When LaCu3 (space group Pnma, no. 62) is calculated with r²SCAN, the ΔEf is -0.14 eV per atom.
We ran PBEsol on Hf2Ni3CuAl2 (space group P3m1, no. 156) and found that its ΔEf is -0.59 eV per atom.